First-principles data

formula  method  remark  work of separation [J/m²]  work of adhesion (at most twice the metal's surface energy) [J/m²]  contact angle [degrees]
Sr(111)/LaOCl(001) (matlockite type)  r2SCAN+rVV10  this method failed a lab check: a work of adhesion's change between two substrates  0.39  0.39  96